## Ta3WMn2 (P4/mmm)
r2SCAN meta-GGA results
unscreened plasma energy of free electrons: 5.09 eV
least unscreened plasma energy over polarisations: 4.52 eV
lowest plasmon: 22.78 eV
sunlight absorbed by an opaque piece: 41 %
daylight through a 10 nm film: 14 %
width of hyperbolic range: 0.00 eV

## Rh<sub>3</sub>Th<sub>7</sub> (P6<sub>3</sub>mc)
r2SCAN meta-GGA results
unscreened plasma energy of free electrons: 2.11 eV
least unscreened plasma energy over polarisations: 2.05 eV
lowest plasmon: 12.72 eV
plasmonic quality −ε1/ε2 at 633 nm: 0.67
sunlight absorbed by an opaque piece: 29 %
daylight through a 10 nm film: 20 %

## YSc2HfN4 (P2/m)
r2SCAN meta-GGA results
unscreened plasma energy of free electrons: 5.00 eV
least unscreened plasma energy over polarisations: 4.88 eV
lowest plasmon: 1.82 eV
width of clear window above plasmon: 0.81 eV
sunlight absorbed by an opaque piece: 49 %
daylight through a 10 nm film: 94 %

## NbV2 (P63/mmc)
r2SCAN meta-GGA results
unscreened plasma energy of free electrons: 2.62 eV
least unscreened plasma energy over polarisations: 2.54 eV
lowest plasmon: 10.17 eV
sunlight absorbed by an opaque piece: 36 %
daylight through a 10 nm film: 11 %
width of hyperbolic range: 0.00 eV

## GaTi<sub>4</sub>MgC<sub>2</sub> (P-6m2)
r2SCAN meta-GGA results
unscreened plasma energy of free electrons: 3.73 eV
least unscreened plasma energy over polarisations: 1.73 eV
lowest plasmon: 13.43 eV
sunlight absorbed by an opaque piece: 48 %
daylight through a 10 nm film: 29 %
width of hyperbolic range: 0.00 eV

## La<sub>4</sub>PTe<sub>3</sub> (Cmmm)
r2SCAN+rVV10 results
unscreened plasma energy of free electrons: 2.79 eV
least unscreened plasma energy over polarisations: 2.54 eV
lowest plasmon: 10.47 eV
sunlight absorbed by an opaque piece: 60 %
daylight through a 10 nm film: 71 %
width of hyperbolic range: 0.00 eV

## In<sub>5</sub>AgBa (P4/mmm)
r2SCAN meta-GGA results
unscreened plasma energy of free electrons: 5.47 eV
least unscreened plasma energy over polarisations: 4.65 eV
lowest plasmon: 10.96 eV
plasmonic quality −ε1/ε2 at 633 nm: 1.1
sunlight absorbed by an opaque piece: 24 %
daylight through a 10 nm film: 24 %

## CsV2WO8 (P-3m1)
r2SCAN+U results
unscreened plasma energy of free electrons: 1.49 eV
least unscreened plasma energy over polarisations: 0.14 eV
lowest plasmon: 1.03 eV
width of clear window above plasmon: 0.00 eV
sunlight absorbed by an opaque piece: 83 %
daylight through a 10 nm film: 96 %